{"formula": "Rb4Fe3GaO8", "sg": "Cc, no. 9", "xc": "r2SCAN+U", "net magnetic moment [μB per formula unit]": 0.00}
{"formula": "KMn2Cl7", "sg": "Cmmm", "xc": "DFT (PBEsol)", "remark": "not the ground state", "net magnetic moment [μB per formula unit]": 8.0}
{"formula": "MnCl2", "sg": "Cmc21, no. 36", "xc": "rVV10", "net magnetic moment [μB per formula unit]": 0.00}
{"formula": "FePd4CuGa2", "sg": "P4/mmm", "xc": "r2SCAN meta-GGA", "net magnetic moment [μB per formula unit]": 0.00}
{"formula": "K2CrSe3", "sg": "C2/c, no. 15", "xc": "r2SCAN+rVV10", "remark": "the magnetic order is undecided", "net magnetic moment [μB per formula unit]": 2.00}
{"formula": "AgBiTi2O6", "sg": "Pmc21, no. 26", "xc": "optB86b-vdW", "net magnetic moment [μB per formula unit]": 0.00}
{"formula": "Ca2RuIn", "sg": "R-3m, no. 166", "xc": "r2SCAN meta-GGA", "net magnetic moment [μB per formula unit]": 0.00}
{"formula": "SrBi6V4O20", "sg": "P-1, no. 2", "xc": "r2SCAN meta-GGA", "net magnetic moment [μB per formula unit]": 0.00}
{"formula": "LiSr2Cd", "sg": "Fm-3m", "xc": "r2SCAN meta-GGA", "net magnetic moment [μB per formula unit]": 0.00}
{"formula": "CsMn4AlAs4", "sg": "I-4m2, no. 119", "xc": "r2SCAN+rVV10", "net magnetic moment [μB per formula unit]": 0.00}
{"formula": "LaCoSiP", "sg": "P4/nmm, no. 129", "xc": "r2SCAN meta-GGA", "remark": "another spin order may be lower", "net magnetic moment [μB per formula unit]": 0.51}
{"formula": "WVO4", "sg": "P2/m, no. 10", "xc": "RPBE", "net magnetic moment [μB per formula unit]": 0.00}
{"formula": "CoPt2Rh12", "sg": "I4/m, no. 87", "xc": "DFT (PBEsol)", "remark": "another spin order may be lower", "net magnetic moment [μB per formula unit]": 2.53}
{"formula": "L10 MnRh", "sg": "P4/mmm", "xc": "DFT (PBEsol)", "remark": "other calculations of this phase find no net moment", "net magnetic moment [μB per formula unit]": 4.03}
{"formula": "SrGa4O7", "sg": "P63/m, no. 176", "xc": "r2SCAN meta-GGA", "net magnetic moment [μB per formula unit]": 0.00}
{"formula": "K6Os3Nb3O12(BO3)4", "sg": "C2/m, no. 12", "xc": "r2SCAN meta-GGA", "net magnetic moment [μB per formula unit]": 0.00}